Computed values

Crystal; Space group; Case; Functional; Result
Y4PdIn12; Im-3m; -; DFT-r2SCAN; "electrons per atom (filled shells, In 5p) 2.0; band centre from the Fermi level (filled shells, In 5p) -3.27 eV"
Mg2AlCr3S8; No. 166; temperature: 600 K; DFT-r2SCAN; "cubic forces at classical thermal displacements percent of harmonic 23; four phonon percent of heat carrying phonons scattering 8; tunnelling percent of conductivity 5"